Simulation summary

Calculations on triclinic Sb2 Se1 Si2 Te5 [P1] with rVV10 yield a unit cell volume of 323.3 Å³, a number of formula units Z of 1 and a volume per atom of 32.33 Å³.

Calculations on tetragonal Cd1 O2 Rb2 [I4/mmm] with MACE-MPA-0 (machine-learned potential) yield a unit cell volume of 262.6 Å³ and a number of formula units Z of 2.

With PET-MAD-S 1.6+D3(BJ) (machine-learned potential), we obtain for zincblende zinc(II) sulfide a unit cell volume of 154.1 Å³ and a number of atoms in the cell of 8.

Calculations on tetragonal lead dibromide [P42/mnm] with GGA-PBEsol yield a unit cell volume of 224.0 Å³ and a number of formula units Z of 2.

With r²SCAN, we obtain for hexagonal Al3 Ca1 Cu2 [P6/mmm] a unit cell volume of 101.6 Å³ and a number of atoms in the cell of 6.

With PBEsol+D3(BJ), we obtain for orthorhombic Al2 As1 P1 [Pmn21] a unit cell volume of 169.3 Å³ and a number of formula units Z of 2.

Calculations on Sr2Pb [Fm-3m] with r2SCAN+rVV10 yield a unit cell volume (12 atoms) of 515.2 Å³.

With r²SCAN, we obtain for orthorhombic Hf3 O8 W1 [Immm] (remark: doubtful) a unit cell volume of 294.3 Å³ and a number of formula units Z of 2.

Calculations on rhombohedral sodium metathioborate [R-3c] with r²SCAN yield a unit cell volume (hexagonal axes) of 1475 Å³, a number of atoms in the cell of 72 and a volume per atom of 20.48 Å³.

Calculations on tetragonal Ba1 O6 Sr1 Zr2 [P4/mmm] with r²SCAN yield a unit cell volume of 145.6 Å³, a number of formula units Z of 1 and a volume per atom of 14.56 Å³.

Calculations on stannite CuZn2InS4 [I-42m] with r2SCAN+rVV10 yield a unit cell volume (Z = 2) of 321.8 Å³.

With optPBE-vdW, we obtain for cubic In2 Mg1 Sr1 [Fm-3m] a unit cell volume (16 atoms) of 454.8 Å³.

Calculations on monoclinic Al2 Ga1 N4 Y1 [P2/m] with PET-OMat-S (machine-learned potential) yield a unit cell volume of 83.17 Å³ and a number of formula units Z of 1.

Calculations on rhombohedral cadmium zirconate [R-3] with r²SCAN yield a unit cell volume (hexagonal axes, 30 atoms) of 398.4 Å³ and a volume per atom of 13.28 Å³.

With r²SCAN, we obtain for MgScRhPt [F-43m] a unit cell volume of 256.1 Å³ and a number of atoms in the cell of 16.

Calculations on cubic boron nitride [Fm-3m] with LDA yield a unit cell volume (8 atoms) of 41.32 Å³.

Calculations on hexagonal N3 Nb1 Ta2 [P-6] with r²SCAN yield a unit cell volume (6 atoms) of 68.66 Å³.

Calculations on orthorhombic Er1 F1 Se1 [Pnma] with r²SCAN yield a unit cell volume (Z = 12) of 740.5 Å³.

Calculations on NaTl-type lithium aluminide with r²SCAN yield a unit cell volume (Z = 8) of 255.0 Å³.

Calculations on monoclinic Bi1 Cu1 O2 [C2/m] with SevenNet-0+D3(BJ) (machine-learned potential) yield a unit cell volume of 137.6 Å³, a number of atoms in the cell of 8 and a volume per atom of 17.20 Å³.

With GGA-PBEsol, we obtain for monoclinic Ag4 Ba1 Y1 [C2/m] a unit cell volume (12 atoms) of 294.5 Å³.

Calculations on LiIrAl2 [Fm-3m] with GGA-PBEsol yield a unit cell volume (16 atoms) of 215.4 Å³.

With optPBE-vdW, we obtain for tetragonal Cu2 Rh1 Ti1 [P4/nmm] a unit cell volume (Z = 2) of 110.8 Å³ and a volume per atom of 13.85 Å³.

With HISS, we obtain for orthorhombic Ni5 Sn1 [Cmmm] a unit cell volume of 139.5 Å³ and a number of atoms in the cell of 12.